{"compound": "orthorhombic perovskite bismuth indate", "space_group": "Pna21", "system": "ε_[010] = +0.8%, uniaxial", "method": "r²SCAN", "largest O–ligand distance in the first coordination shell [Å]": 2.525, "average transverse strain [%]": -0.251}
{"compound": "kyanite (Al2SiO5)", "space_group": "P-1", "system": "-2.4% uniaxial strain along [100]", "method": "r²SCAN", "largest O–ligand distance in the first coordination shell [Å]": 1.976, "average transverse strain [%]": 0.450}